First-principles data

ordered Ba0.25Ca0.75Se in P63/mmc, No. 194; r2SCAN+rVV10; 5p-projected electron count per Ba site in the occupied bands 6.0; centre of gravity of the occupied Ba 5p states with respect to the top of the valence band -12.42 eV; 4p-projected electron count per Se site in the occupied bands 5.4; centre of gravity of the occupied Se 4p states with respect to the top of the valence band -1.49 eV